Calculated properties

Calculations on CuSiO3 in #51 with r2SCAN+D3(BJ) (remark: not the ground state) yield a maximum spin magnetic moment on a single atom of 0.695 μ_B. Calculations on MnScAsO in #129 (magnetic ordering: 90° spiral) with HSE06 hybrid DFT yield a maximum spin magnetic moment on a single atom of 3.731 μ_B. Calculations on a sheet of CrSiTe3 in #148 (2-layer) with rSCAN yield a maximum spin magnetic moment on a single atom of 3.311 μ_B. Calculations on NdBaN in #129 with HSE06 hybrid DFT yield a maximum spin magnetic moment on a single atom of 3.007 μ_B. Calculations on ScBiFe2O6 in R3 with HSE06 hybrid DFT yield a maximum spin magnetic moment on a single atom of 4.005 μ_B. With optPBE-vdW, we obtain for FeTlNa2O4 in #10 a maximum spin magnetic moment on a single atom of 3.873 μ_B. Calculations on Ba2Er2O5 in C2/m (+0.75% biaxial strain in the (010) plane) with HSE06 hybrid DFT yield a maximum spin magnetic moment on a single atom of 2.961 μ_B. Calculations on a sheet of NpSO5 (+3.6% in-plane biaxial strain) with r2SCAN meta-GGA yield a maximum spin magnetic moment on a single atom of 1.129 μ_B. Calculations on Sn2CoLi4S7 in #5 with r2SCAN meta-GGA yield a maximum spin magnetic moment on a single atom of 2.418 μ_B. Calculations on xenotime-type GdAsO4 (under +1.12% shear between [110] and [001]) with r2SCAN meta-GGA yield a maximum spin magnetic moment on a single atom of 6.936 μ_B, an energy relative to the unstrained structure of 0.310 meV per atom and a shear stress component of 0.653 GPa. With HSE06 hybrid DFT, we obtain for MoLi2F6 in #149 (-1.5% biaxial (0001) strain at constant perpendicular cell length) a maximum spin magnetic moment on a single atom of 1.724 μ_B.